According to DFT (r2SCAN), TiCoPdSn (space group I-4m2) has a V/N of 15.4 Å3/atom. At the DFT (r2SCAN) level, the (10-14) surface of NaYbS2 (space group R-3m) (ending in S over NaYb) shows an on-site magnetic moment μ of the outermost Yb atoms of 0.73 Bohr magnetons.